{"compound": "Er3CrS6", "space_group": "Pnnm", "method": "r²SCAN", "entropy of lattice vibrations at 50 K [J/(mol K)]": 26, "entropy of lattice vibrations at 100 K [J/(mol K)]": 87, "entropy of lattice vibrations at 200 K [J/(mol K)]": 205, "entropy of lattice vibrations at 298 K [J/(mol K)]": 292, "entropy of lattice vibrations at 600 K [J/(mol K)]": 457, "entropy of lattice vibrations at 1000 K [J/(mol K)]": 583}
{"compound": "Ba3WO6", "space_group": "R-3", "method": "r²SCAN", "entropy of lattice vibrations at 50 K [J/(mol K)]": 32, "entropy of lattice vibrations at 100 K [J/(mol K)]": 90, "entropy of lattice vibrations at 200 K [J/(mol K)]": 191, "entropy of lattice vibrations at 298 K [J/(mol K)]": 268, "entropy of lattice vibrations at 600 K [J/(mol K)]": 425, "entropy of lattice vibrations at 1000 K [J/(mol K)]": 548}
{"compound": "fcc Ca", "method": "r²SCAN", "entropy of lattice vibrations at 50 K [J/(mol K)]": 5.6, "entropy of lattice vibrations at 100 K [J/(mol K)]": 16.6, "entropy of lattice vibrations at 200 K [J/(mol K)]": 31.9, "entropy of lattice vibrations at 298 K [J/(mol K)]": 41.4, "entropy of lattice vibrations at 600 K [J/(mol K)]": 58.6, "entropy of lattice vibrations at 1000 K [J/(mol K)]": 71.3, "experiment": "standard entropy 41.42 J/(mol K) (α, 298.15 K)"}
{"compound": "NiSiO3", "space_group": "C2/c", "method": "r²SCAN+U", "entropy of lattice vibrations at 50 K [J/(mol K)]": 3.5, "entropy of lattice vibrations at 100 K [J/(mol K)]": 16.0, "entropy of lattice vibrations at 200 K [J/(mol K)]": 47.5, "entropy of lattice vibrations at 298 K [J/(mol K)]": 77.0, "entropy of lattice vibrations at 600 K [J/(mol K)]": 145.0, "entropy of lattice vibrations at 1000 K [J/(mol K)]": 203.5}
{"compound": "bulk Janus 2H-MoSeS", "method": "r²SCAN+rVV10", "entropy of lattice vibrations at 50 K [J/(mol K)]": 4.8, "entropy of lattice vibrations at 100 K [J/(mol K)]": 18.6, "entropy of lattice vibrations at 200 K [J/(mol K)]": 49.5, "entropy of lattice vibrations at 298 K [J/(mol K)]": 74.1, "entropy of lattice vibrations at 600 K [J/(mol K)]": 122.7, "entropy of lattice vibrations at 1000 K [J/(mol K)]": 160.2}
{"compound": "AlCrS3", "space_group": "Cmc21", "method": "r²SCAN+rVV10", "entropy of lattice vibrations at 50 K [J/(mol K)]": 6.0, "entropy of lattice vibrations at 100 K [J/(mol K)]": 27.0, "entropy of lattice vibrations at 200 K [J/(mol K)]": 75.0, "entropy of lattice vibrations at 298 K [J/(mol K)]": 114.0, "entropy of lattice vibrations at 600 K [J/(mol K)]": 194.0, "entropy of lattice vibrations at 1000 K [J/(mol K)]": 256.0}
{"compound": "HfTi3O8", "space_group": "P-1", "method": "r²SCAN", "entropy of lattice vibrations at 50 K [J/(mol K)]": 8, "entropy of lattice vibrations at 100 K [J/(mol K)]": 37, "entropy of lattice vibrations at 200 K [J/(mol K)]": 118, "entropy of lattice vibrations at 298 K [J/(mol K)]": 194, "entropy of lattice vibrations at 600 K [J/(mol K)]": 370, "entropy of lattice vibrations at 1000 K [J/(mol K)]": 514}
{"compound": "Co(HSeO3)2·2H2O", "space_group": "P21/c", "method": "r²SCAN+U+rVV10", "entropy of lattice vibrations at 50 K [J/(mol K)]": 27, "entropy of lattice vibrations at 100 K [J/(mol K)]": 80, "entropy of lattice vibrations at 200 K [J/(mol K)]": 184, "entropy of lattice vibrations at 298 K [J/(mol K)]": 270, "entropy of lattice vibrations at 600 K [J/(mol K)]": 471, "entropy of lattice vibrations at 1000 K [J/(mol K)]": 646}
{"compound": "YAl7N8", "space_group": "Cm", "method": "r²SCAN", "entropy of lattice vibrations at 50 K [J/(mol K)]": 5, "entropy of lattice vibrations at 100 K [J/(mol K)]": 27, "entropy of lattice vibrations at 200 K [J/(mol K)]": 102, "entropy of lattice vibrations at 298 K [J/(mol K)]": 189, "entropy of lattice vibrations at 600 K [J/(mol K)]": 405, "entropy of lattice vibrations at 1000 K [J/(mol K)]": 592}
{"compound": "Fe7Pt", "space_group": "Im-3m", "method": "r²SCAN", "entropy of lattice vibrations at 50 K [J/(mol K)]": 10.4, "entropy of lattice vibrations at 100 K [J/(mol K)]": 54.4, "entropy of lattice vibrations at 200 K [J/(mol K)]": 148.8, "entropy of lattice vibrations at 298 K [J/(mol K)]": 218.4, "entropy of lattice vibrations at 600 K [J/(mol K)]": 351.2, "entropy of lattice vibrations at 1000 K [J/(mol K)]": 452.0}
{"compound": "Sc3PdAu2In3", "space_group": "P-62m", "method": "r²SCAN", "entropy of lattice vibrations at 50 K [J/(mol K)]": 48.6, "entropy of lattice vibrations at 100 K [J/(mol K)]": 136.8, "entropy of lattice vibrations at 200 K [J/(mol K)]": 267.3, "entropy of lattice vibrations at 298 K [J/(mol K)]": 351.0, "entropy of lattice vibrations at 600 K [J/(mol K)]": 504.9, "entropy of lattice vibrations at 1000 K [J/(mol K)]": 619.2}
{"compound": "geikielite (MgTiO3)", "space_group": "R-3", "method": "r²SCAN", "entropy of lattice vibrations at 50 K [J/(mol K)]": 1.5, "entropy of lattice vibrations at 100 K [J/(mol K)]": 10.5, "entropy of lattice vibrations at 200 K [J/(mol K)]": 42.0, "entropy of lattice vibrations at 298 K [J/(mol K)]": 74.0, "entropy of lattice vibrations at 600 K [J/(mol K)]": 147.0, "entropy of lattice vibrations at 1000 K [J/(mol K)]": 207.0, "experiment": "standard entropy 74.56 J/(mol K) (298.15 K, low-temperature calorimetry)"}
{"compound": "C10H8CdN6S2", "space_group": "Cmce", "method": "r²SCAN+rVV10", "entropy of lattice vibrations at 50 K [J/(mol K)]": 57, "entropy of lattice vibrations at 100 K [J/(mol K)]": 146, "entropy of lattice vibrations at 200 K [J/(mol K)]": 284, "entropy of lattice vibrations at 298 K [J/(mol K)]": 392, "entropy of lattice vibrations at 600 K [J/(mol K)]": 653, "entropy of lattice vibrations at 1000 K [J/(mol K)]": 910}
{"compound": "InS", "space_group": "R3m", "method": "r²SCAN+rVV10", "entropy of lattice vibrations at 50 K [J/(mol K)]": 16.2, "entropy of lattice vibrations at 100 K [J/(mol K)]": 35.2, "entropy of lattice vibrations at 200 K [J/(mol K)]": 63.0, "entropy of lattice vibrations at 298 K [J/(mol K)]": 81.4, "entropy of lattice vibrations at 600 K [J/(mol K)]": 115.2, "entropy of lattice vibrations at 1000 K [J/(mol K)]": 140.6, "experiment": "InS (Pnnm): standard entropy 67 J/(mol K) (298.15 K)"}
{"compound": "Ba5AuI5", "space_group": "C2/m", "method": "r²SCAN+rVV10", "entropy of lattice vibrations at 50 K [J/(mol K)]": 168, "entropy of lattice vibrations at 100 K [J/(mol K)]": 328, "entropy of lattice vibrations at 200 K [J/(mol K)]": 509, "entropy of lattice vibrations at 298 K [J/(mol K)]": 617, "entropy of lattice vibrations at 600 K [J/(mol K)]": 807, "entropy of lattice vibrations at 1000 K [J/(mol K)]": 947}
{"compound": "Cu4TiSe4", "space_group": "I-42m", "method": "r²SCAN", "entropy of lattice vibrations at 50 K [J/(mol K)]": 40.5, "entropy of lattice vibrations at 100 K [J/(mol K)]": 117.9, "entropy of lattice vibrations at 200 K [J/(mol K)]": 240.3, "entropy of lattice vibrations at 298 K [J/(mol K)]": 322.2, "entropy of lattice vibrations at 600 K [J/(mol K)]": 474.3, "entropy of lattice vibrations at 1000 K [J/(mol K)]": 587.7}
{"compound": "Cd2P3Cl", "space_group": "C2/c", "method": "r²SCAN", "entropy of lattice vibrations at 50 K [J/(mol K)]": 31.2, "entropy of lattice vibrations at 100 K [J/(mol K)]": 76.8, "entropy of lattice vibrations at 200 K [J/(mol K)]": 148.2, "entropy of lattice vibrations at 298 K [J/(mol K)]": 199.2, "entropy of lattice vibrations at 600 K [J/(mol K)]": 297.6, "entropy of lattice vibrations at 1000 K [J/(mol K)]": 372.6}
{"compound": "Tm6ReO12", "space_group": "R-3", "method": "r²SCAN", "entropy of lattice vibrations at 50 K [J/(mol K)]": 36, "entropy of lattice vibrations at 100 K [J/(mol K)]": 118, "entropy of lattice vibrations at 200 K [J/(mol K)]": 281, "entropy of lattice vibrations at 298 K [J/(mol K)]": 418, "entropy of lattice vibrations at 600 K [J/(mol K)]": 707, "entropy of lattice vibrations at 1000 K [J/(mol K)]": 940}
{"compound": "YMgInS4", "space_group": "Imma", "method": "r²SCAN", "entropy of lattice vibrations at 50 K [J/(mol K)]": 20.3, "entropy of lattice vibrations at 100 K [J/(mol K)]": 65.1, "entropy of lattice vibrations at 200 K [J/(mol K)]": 149.1, "entropy of lattice vibrations at 298 K [J/(mol K)]": 210.0, "entropy of lattice vibrations at 600 K [J/(mol K)]": 326.2, "entropy of lattice vibrations at 1000 K [J/(mol K)]": 414.4}
{"compound": "ScNi4Au", "space_group": "F-43m", "method": "r²SCAN", "entropy of lattice vibrations at 50 K [J/(mol K)]": 16.2, "entropy of lattice vibrations at 100 K [J/(mol K)]": 59.4, "entropy of lattice vibrations at 200 K [J/(mol K)]": 136.8, "entropy of lattice vibrations at 298 K [J/(mol K)]": 190.8, "entropy of lattice vibrations at 600 K [J/(mol K)]": 291.6, "entropy of lattice vibrations at 1000 K [J/(mol K)]": 367.2}
{"compound": "Ba4Ir6O19", "space_group": "I23", "method": "r²SCAN", "entropy of lattice vibrations at 50 K [J/(mol K)]": 58, "entropy of lattice vibrations at 100 K [J/(mol K)]": 180, "entropy of lattice vibrations at 200 K [J/(mol K)]": 418, "entropy of lattice vibrations at 298 K [J/(mol K)]": 618, "entropy of lattice vibrations at 600 K [J/(mol K)]": 1056, "entropy of lattice vibrations at 1000 K [J/(mol K)]": 1406}
{"compound": "CsTbZnSe3", "space_group": "Cmcm", "method": "r²SCAN+rVV10", "entropy of lattice vibrations at 50 K [J/(mol K)]": 43.8, "entropy of lattice vibrations at 100 K [J/(mol K)]": 108.0, "entropy of lattice vibrations at 200 K [J/(mol K)]": 197.4, "entropy of lattice vibrations at 298 K [J/(mol K)]": 253.8, "entropy of lattice vibrations at 600 K [J/(mol K)]": 357.0, "entropy of lattice vibrations at 1000 K [J/(mol K)]": 433.2}
{"compound": "Dy2CuB8O16", "space_group": "P21/c", "method": "r²SCAN", "entropy of lattice vibrations at 50 K [J/(mol K)]": 22, "entropy of lattice vibrations at 100 K [J/(mol K)]": 84, "entropy of lattice vibrations at 200 K [J/(mol K)]": 230, "entropy of lattice vibrations at 298 K [J/(mol K)]": 359, "entropy of lattice vibrations at 600 K [J/(mol K)]": 686, "entropy of lattice vibrations at 1000 K [J/(mol K)]": 986}
{"compound": "CrSnO2", "space_group": "P63/mmc", "method": "r²SCAN+U", "entropy of lattice vibrations at 50 K [J/(mol K)]": 7.6, "entropy of lattice vibrations at 100 K [J/(mol K)]": 23.6, "entropy of lattice vibrations at 200 K [J/(mol K)]": 56.8, "entropy of lattice vibrations at 298 K [J/(mol K)]": 85.6, "entropy of lattice vibrations at 600 K [J/(mol K)]": 147.2, "entropy of lattice vibrations at 1000 K [J/(mol K)]": 196.4}
{"compound": "AuF2", "space_group": "Immm", "method": "r²SCAN+rVV10", "entropy of lattice vibrations at 50 K [J/(mol K)]": 14.7, "entropy of lattice vibrations at 100 K [J/(mol K)]": 35.4, "entropy of lattice vibrations at 200 K [J/(mol K)]": 69.9, "entropy of lattice vibrations at 298 K [J/(mol K)]": 95.4, "entropy of lattice vibrations at 600 K [J/(mol K)]": 144.6, "entropy of lattice vibrations at 1000 K [J/(mol K)]": 182.1}
{"compound": "Bi5Ga3Cl12", "space_group": "R-3c", "method": "r²SCAN+rVV10", "entropy of lattice vibrations at 50 K [J/(mol K)]": 206, "entropy of lattice vibrations at 100 K [J/(mol K)]": 414, "entropy of lattice vibrations at 200 K [J/(mol K)]": 694, "entropy of lattice vibrations at 298 K [J/(mol K)]": 876, "entropy of lattice vibrations at 600 K [J/(mol K)]": 1212, "entropy of lattice vibrations at 1000 K [J/(mol K)]": 1464}
{"compound": "sinhalite (MgAlBO4)", "method": "r²SCAN", "entropy of lattice vibrations at 50 K [J/(mol K)]": 0.7, "entropy of lattice vibrations at 100 K [J/(mol K)]": 7.7, "entropy of lattice vibrations at 200 K [J/(mol K)]": 37.1, "entropy of lattice vibrations at 298 K [J/(mol K)]": 71.4, "entropy of lattice vibrations at 600 K [J/(mol K)]": 161.7, "entropy of lattice vibrations at 1000 K [J/(mol K)]": 242.2}
{"compound": "Hg2GeSiP4", "space_group": "I-4", "method": "r²SCAN", "entropy of lattice vibrations at 50 K [J/(mol K)]": 43.2, "entropy of lattice vibrations at 100 K [J/(mol K)]": 94.4, "entropy of lattice vibrations at 200 K [J/(mol K)]": 181.6, "entropy of lattice vibrations at 298 K [J/(mol K)]": 247.2, "entropy of lattice vibrations at 600 K [J/(mol K)]": 377.6, "entropy of lattice vibrations at 1000 K [J/(mol K)]": 476.8}
{"compound": "RhSbS4", "space_group": "C2/m", "method": "r²SCAN+rVV10", "entropy of lattice vibrations at 50 K [J/(mol K)]": 10.8, "entropy of lattice vibrations at 100 K [J/(mol K)]": 38.4, "entropy of lattice vibrations at 200 K [J/(mol K)]": 101.4, "entropy of lattice vibrations at 298 K [J/(mol K)]": 151.2, "entropy of lattice vibrations at 600 K [J/(mol K)]": 249.0, "entropy of lattice vibrations at 1000 K [J/(mol K)]": 324.0}
{"compound": "AgPt2Se3", "space_group": "P-3m1", "method": "r²SCAN", "entropy of lattice vibrations at 50 K [J/(mol K)]": 34.2, "entropy of lattice vibrations at 100 K [J/(mol K)]": 88.8, "entropy of lattice vibrations at 200 K [J/(mol K)]": 173.4, "entropy of lattice vibrations at 298 K [J/(mol K)]": 229.2, "entropy of lattice vibrations at 600 K [J/(mol K)]": 331.2, "entropy of lattice vibrations at 1000 K [J/(mol K)]": 406.8}
{"compound": "kesterite Ag2ZnSnTe4", "method": "r²SCAN+rVV10", "entropy of lattice vibrations at 50 K [J/(mol K)]": 80.8, "entropy of lattice vibrations at 100 K [J/(mol K)]": 172.8, "entropy of lattice vibrations at 200 K [J/(mol K)]": 295.2, "entropy of lattice vibrations at 298 K [J/(mol K)]": 371.2, "entropy of lattice vibrations at 600 K [J/(mol K)]": 508.8, "entropy of lattice vibrations at 1000 K [J/(mol K)]": 610.4}
{"compound": "Rb8Ga5H15", "space_group": "Fd-3", "method": "r²SCAN", "entropy of lattice vibrations at 50 K [J/(mol K)]": 179, "entropy of lattice vibrations at 100 K [J/(mol K)]": 367, "entropy of lattice vibrations at 200 K [J/(mol K)]": 610, "entropy of lattice vibrations at 298 K [J/(mol K)]": 787, "entropy of lattice vibrations at 600 K [J/(mol K)]": 1159, "entropy of lattice vibrations at 1000 K [J/(mol K)]": 1476}